| compound | symmetry | system | method | result |
|---|---|---|---|---|
| Sr2BiScO6 | No. 14 | Zr dopant on a Sc site, in the growth that favours it most | r2SCAN with HSE06 band edges | charge-state +1 formation energy (EF at the VB maximum) -2.10 eV |
| Rb2CdCl4 | No. 139 | Cl monovacancy, site 4e at 0 0 0.16, in the growth that favours it most | r2SCAN+rVV10 with HSE06 band edges | charge-state +1 formation energy (EF at the VB maximum) -2.42 eV; charge-state -1 formation energy (EF at the VB maximum) 4.85 eV |